Calculations on Gd2W3O12 [Pbcn] with r²SCAN+U yield a computed band gap of 5.16 eV.
Calculations on monoclinic At$_{3}$Te [C2/m] with r²SCAN+rVV10 yield a computed band gap of 1.01 eV.
With HSE06 hybrid DFT, we obtain for trigonal Cd$_{2}$Mg$_{3}$Se$_{6}$Zn [P3m1] (on the lattice of Mg3Cd2ZnS6) a computed band gap of 2.45 eV.
With HSE06 hybrid DFT, we obtain for rhombohedral Au$_{3}$S$_{3}$Sb [R3c] a computed band gap of 2.00 eV.
Calculations on monoclinic LiTe$_{2}$V [C2/m] with HSE06 hybrid DFT yield a computed band gap of 0.00 eV.
Calculations on the (11$\bar{2}$0) hexagonal AgBa$_{2}$LiP$_{2}$ surface [P$\bar{6}$m2] (4.4 Å film) with HSE06 hybrid DFT yield a computed band gap of 1.13 eV.
Calculations on MgZnTi2O6 [R3] with TASK yield a computed band gap of 4.09 eV.
With DFT (PBEsol), we obtain for hexagonal Ru$_{3}$Ta$_{4}$ [P6/mmm] a computed band gap of 0.00 eV.
With r2SCAN meta-GGA, we obtain for hexagonal CaPt$_{5}$ [P6/mmm] a computed band gap of 0.00 eV.
With HSE06 hybrid DFT, we obtain for orthorhombic Co$_{6}$MnPd$_{5}$ [Cmmm] a computed band gap of 0.00 eV.
With HSE06 hybrid DFT, we obtain for monoclinic BK$_{2}$NaP$_{2}$ [C2/m] a computed band gap of 2.51 eV.
Calculations on hexagonal Al$_{3}$Ru [P6$_{3}$/mmc] with PBEsol+DMFT yield a computed band gap of 0.00 eV.
Calculations on triclinic CaMgMo$_{6}$S$_{8}$ [P1] with HSE06 hybrid DFT yield a computed band gap of 1.84 eV.
Calculations on tetragonal CoNbRu$_{2}$ [P4/mmm] with HSE06 hybrid DFT yield a computed band gap of 0.00 eV.
With HSEsol, we obtain for orthorhombic C$_{3}$Mn$_{4}$O [Cmmm] a computed band gap of 0.00 eV.
Calculations on SrRhAlSi2 [I-4m2] with HSE06 hybrid DFT yield a computed band gap of 0.00 eV.
Calculations on orthorhombic disilicon dinitride oxide [Cmc2$_{1}$] with r2SCAN meta-GGA yield a computed band gap of 5.61 eV.
With r²SCAN+rVV10, we obtain for RbNa2Tl3I6 [C2/m] a computed band gap of 3.17 eV.
Calculations on orthorhombic AuFrPaTe$_{3}$ [Cmcm] with HSE06 hybrid DFT yield a computed band gap of 1.65 eV.
With HSEsol, we obtain for trigonal Hf$_{3}$S$_{5}$TaTe$_{3}$ [P3m1] a computed band gap of 0.00 eV.
With r²SCAN+rVV10, we obtain for rhombohedral CsLaS$_{2}$ [R3m] a computed band gap of 2.96 eV.
Calculations on CaAgAsO4 [Cmcm] with HSE06 hybrid DFT yield a computed band gap of 3.12 eV.
With HSE12, we obtain for monoclinic CuPt$_{2}$ [C2/c] (on the lattice of Al2Cu) a computed band gap of 0.00 eV.
With HSE06 hybrid DFT, we obtain for a random alloy of Pb0.733Y0.267Te [Fm-3m] (remark: The cell didn't keep the structure that is given, since its atoms moved up to 1.7 Å from their sites, so its values are those of a distorted form) a computed band gap of 0.73 eV.